{"compound": "RbTlZnF6", "space_group": "P312", "method": "r²SCAN", "first-neighbor distance r(Zn–F) [Å]": 2.04, "first-neighbor distance r(Tl–F) [Å]": 2.18, "first-neighbor distance r(Rb–F) [Å]": 2.83}
{"compound": "Li3Co3CrO8", "space_group": "C2/m", "method": "r2SCAN+U", "net magnetization [μ_B/atom]": 0.00}
{"compound": "C22H24O4S2", "space_group": "P-1", "method": "r2SCAN+rVV10", "elastic stiffness C45 [GPa]": 0.5, "elastic stiffness C46 [GPa]": -0.6, "elastic stiffness C56 [GPa]": 0.1}
{"compound": "SrGeTeO6(11-22) covered by Bi(01-12)", "method": "r2SCAN+rVV10", "remark": "this method failed a lab check: work of separation", "ideal work of separation (W_sep) [J/m^2]": 0.64}